DFT results

We ran PET-OMat on rhombohedral Ni3MnO4 (space group R-3m) and found that its rise of pressure for each kelvin at fixed volume and 300 K by a learned potential is 5.67 MPa/K.

We ran PET-OMat on orthorhombic ThRe2Si2 (space group Imma) and found that its rise of pressure for each kelvin at fixed volume and 300 K by a learned potential is 3.04 MPa/K.

When tetragonal LaRu2Ge2 (space group I4/mmm) is calculated with PET-OMat, the rise of pressure for each kelvin at fixed volume and 300 K by a learned potential is 3.26 MPa/K.